Computed values

crystal; symmetry; method; E_f [eV atom⁻¹]
CuV2O4; C2/c; r2SCAN+U; -2.05
hexagonal TbZn3As3; P63/mmc, No. 194; DFT-r2SCAN; -0.69
HfVP; Pnma; DFT-r2SCAN; -1.17
monoclinic Sc4Ni2GaGe4; C2/m, No. 12; SevenNet-0 (machine-learned potential); -0.81